Simulation summary

We ran r²SCAN on Er5Tl3 [P63/mcm] and found that its electric field gradient (EFG) V_zz at thallium nuclei is 39.9 ×10²¹ V/m² and its electric field gradient asymmetry η at the thallium nucleus is 0.14.

We ran r²SCAN on FeAl5 [I4/mcm] and found that its G-modulus is 54 GPa and its E is 136 GPa.

When NbFeNiIr [Pmmm] is calculated with r²SCAN, the closest Fe–Ir contact distance is 2.66 Å and the closest Nb–Ni contact distance is 2.66 Å.

When rhombohedral Ga2V3Ti3 [R32] is calculated with r²SCAN (remark: metallic, and in good metals electrons carry most of the heat), the Pugh's ductility index (B/G) is 1.76, the longitudinal acoustic velocity is 6.04 km s⁻¹, the sound velocity v_T (shear mode) is 3.44 km s⁻¹, the mean acoustic wave velocity is 3.82 km s⁻¹, the characteristic Debye temperature Θ is 460 K and the minimal lattice thermal conductivity (k_min) is 1.2 W/(m·K).